DFT results

Within DFT-r2SCAN, BiMgO3 [R3] (at 300 K) is found to have a lattice thermal conductivity within one 100 nm grain (a) of 2.3 W/(m K), a lattice thermal conductivity within one 100 nm grain (b) of 2.3 W/(m K) and a lattice thermal conductivity within one 100 nm grain (c) of 2.1 W/(m K).
tetragonal AgZnTe₂ [I-42d] (at 300 kelvin) was studied in r²SCAN+rVV10 (remark: metallic, and in good metals electrons carry most of the heat; the lattice part leaves out scattering by electrons, so may be too high), where its lattice thermal conductivity within one 100 nm grain (a) equals 1.3 W/(m K), its lattice thermal conductivity within one 100 nm grain (b) equals 1.3 W/(m K) and its lattice thermal conductivity within one 100 nm grain (c) equals 1.5 W/(m K).
Within r²SCAN+rVV10, rhombohedral CaSnSe₃ [R-3] (at 300 kelvin) is found to have a lattice thermal conductivity within one 100 nm grain (a) of 1.7 W/(m K), a lattice thermal conductivity within one 100 nm grain (b) of 1.7 W/(m K) and a lattice thermal conductivity within one 100 nm grain (c) of 1.6 W/(m K).
Mg2Te2O7 [Cm] (at 300 K) was studied in DFT-r2SCAN, where its lattice thermal conductivity within one 100 nm grain (a) equals 3.5 W/(m K), its lattice thermal conductivity within one 100 nm grain (b) equals 2.5 W/(m K) and its lattice thermal conductivity within one 100 nm grain (c) equals 2.3 W/(m K).
Within DFT-r2SCAN, monoclinic CuTi₂O₂(PO₄)₂ [P2₁/c] (at 600 kelvin) is found to have a lattice thermal conductivity within one 100 nm grain (a) of 2.1 W/(m K), a lattice thermal conductivity within one 100 nm grain (b) of 2.2 W/(m K) and a lattice thermal conductivity within one 100 nm grain (c) of 1.9 W/(m K).
monoclinic K₃BaCu₇S₆ [C2/m] (at 300 kelvin) was studied in DFT-r2SCAN, where its lattice thermal conductivity within one 100 nm grain (a) equals 0.93 W/(m K), its lattice thermal conductivity within one 100 nm grain (b) equals 0.86 W/(m K) and its lattice thermal conductivity within one 100 nm grain (c) equals 0.69 W/(m K).
rhombohedral Ti₂Fe₃Sb₂ [R3m] (at 600 kelvin) was studied in DFT-r2SCAN, where its lattice thermal conductivity within one 100 nm grain (a) equals 4.0 W/(m K), its lattice thermal conductivity within one 100 nm grain (b) equals 4.0 W/(m K) and its lattice thermal conductivity within one 100 nm grain (c) equals 3.6 W/(m K).
Within r²SCAN+U, NiGaO3 [P-1] (at 300 K) is found to have a lattice thermal conductivity within one 100 nm grain (a) of 8.4 W/(m K), a lattice thermal conductivity within one 100 nm grain (b) of 8.0 W/(m K) and a lattice thermal conductivity within one 100 nm grain (c) of 8.8 W/(m K).
Within DFT-r2SCAN, rutile SnO₂ [P4₂/mnm] (at 300 kelvin) is found to have a lattice thermal conductivity within one 100 nm grain (a) of 20 W/(m K), a lattice thermal conductivity within one 100 nm grain (b) of 20 W/(m K) and a lattice thermal conductivity within one 100 nm grain (c) of 31 W/(m K).
Within DFT-r2SCAN, monoclinic MgAl₂TeS₆ [C2/c] (at 600 kelvin) is found to have a lattice thermal conductivity within one 100 nm grain (a) of 1.1 W/(m K), a lattice thermal conductivity within one 100 nm grain (b) of 0.96 W/(m K) and a lattice thermal conductivity within one 100 nm grain (c) of 1.6 W/(m K).
KLuP2O7 [P21/c] (at 300 K) was studied in DFT-r2SCAN, where its lattice thermal conductivity within one 100 nm grain (b) equals 0.76 W/(m K) and its lattice thermal conductivity within one 100 nm grain (c) equals 0.78 W/(m K).
Within r²SCAN+rVV10, trigonal BaMg₂BiSb [P3m1] (at 600 kelvin) is found to have a lattice thermal conductivity within one 100 nm grain (a) of 1.9 W/(m K), a lattice thermal conductivity within one 100 nm grain (b) of 1.9 W/(m K) and a lattice thermal conductivity within one 100 nm grain (c) of 1.5 W/(m K).